Calculated properties

- B2 ZrRu (Pm-3m): PBE volume of the conventional unit cell (Z = 1) 34.92 Å³, volume per atom 17.46 Å³
- Mg2SBr2 (R-3m, no. 166): r²SCAN+rVV10 volume of the conventional unit cell (hexagonal axes) 339.4 Å³, number of atoms in the cell 15
- Pb3SnTi2O9 (Pmm2): LDA volume of the conventional unit cell 188.2 Å³, number of atoms in the cell 15, volume per atom 12.55 Å³
- Y8Pt8O27 (Pmm2): r2SCAN volume of the conventional unit cell 524.6 Å³, number of atoms in the cell 43
- Fr2Ga2P2O (C2/m, no. 12): HSE06 volume of the conventional unit cell (14 atoms) 367.1 Å³
- Cs2LiCl3 (Pnma, no. 62): r²SCAN0 volume of the conventional unit cell 799.9 Å³, number of atoms in the cell 24, volume per atom 33.33 Å³
- Li2BF5 (I41/amd): vdW-DF-cx volume of the conventional unit cell 334.3 Å³, number of atoms in the cell 32
- LiLaNCl (R3m, no. 160): r2SCAN volume of the conventional unit cell (hexagonal axes) 240.5 Å³, number of formula units Z 3, volume per atom 20.04 Å³
- tetragonal lead titanate (P4mm, no. 99): rev-vdW-DF2 volume of the conventional unit cell (5 atoms) 64.02 Å³
- W2MoPd3Si3 (I4mm, no. 107): r2SCAN volume of the conventional unit cell (18 atoms) 260.0 Å³
- CdZnO2 (P-4m2, no. 115): PBE volume of the conventional unit cell 57.98 Å³, number of atoms in the cell 4, volume per atom 14.49 Å³
- PbCdSeTe (R3m): PBE volume of the conventional unit cell (hexagonal axes) 350.5 Å³, number of formula units Z 3